First-principles data

[r²SCAN+U] FeHfF₆ [P-1, no. 2]: volumetric mass density = 4.75 g/cm^3
[r2SCAN] Co19Ir5 [P-3m1]: volumetric mass density = 12.13 g/cm^3, cohesive energy of the solid = 5.21 eV/atom, N(EF) = 0.74 per eV per atom
[r2SCAN] FeRu₂P₃ [Pnma, no. 62]: volumetric mass density = 7.55 g/cm^3, decomposition energy ΔEd (compound minus competing phases) = 0 meV per atom, cohesive energy of the solid = 5.14 eV/atom, N(EF) = 0.13 per eV per atom
[r²SCAN+rVV10] glassy 34.2Ta₂O₅–34.9SiO₂–30.9TiO₂ (mol%) (remark: a learned potential made the glass): gravimetric density = 5.531 g/cm^3, Young's modulus = 84.659 GPa, average cation coordination number = 5.064, bond length averaged over all bonds = 1.865 Å, formation energy = -3.051 eV/atom
[r2SCAN] LiCu₂Si [Fm-3m, no. 225]: volumetric mass density = 5.81 g/cm^3, decomposition energy ΔEd (compound minus competing phases) = 10 meV per atom, cohesive energy of the solid = 3.72 eV/atom, N(EF) = 0.22 per eV per atom
[r²SCAN+rVV10] BaZnCl₄ [I4₁/a, no. 88]: volumetric mass density = 3.48 g/cm^3, decomposition energy ΔEd (compound minus competing phases) = -2 meV per atom, cohesive energy of the solid = 3.75 eV/atom
[r2SCAN] Li₂PdSi [P4₂/mmc, no. 131]: volumetric mass density = 4.78 g/cm^3, decomposition energy ΔEd (compound minus competing phases) = 25 meV per atom, cohesive energy of the solid = 3.50 eV/atom, N(EF) = 0.16 per eV per atom
[r2SCAN] K₄GeO₃(NH₂)₂ [P2₁/c, no. 14]: volumetric mass density = 2.51 g/cm^3, decomposition energy ΔEd (compound minus competing phases) = 1 meV per atom, cohesive energy of the solid = 3.57 eV/atom